Formula	Space group	Functional	Cell volume V [Å³]	Number of formula units Z
ZrMn2P2	I4/mmm, tetragonal	optPBE-vdW	134.6	2